Computed values

compound  symmetry  method  result
Ti$_{4}$AuZnC$_{2}$  No. 187  PET-OMAD-S (machine-learned potential)  unit cell volume 107.1 Å³; number of formula units Z 1
Pt$_{5}$SnGe  No. 123  DFT-r2SCAN  volume of the conventional unit cell 114.6 Å³; number of formula units Z 1; volume per atom 16.37 Å³
cubic LaAlO3  Pm-3m  DFT-r2SCAN  volume of the conventional unit cell (5 atoms) 54.18 Å³
Zr$_{2}$TaS$_{6}$  No. 12  rVV10  conventional cell volume 394.3 Å³; number of atoms in the cell 18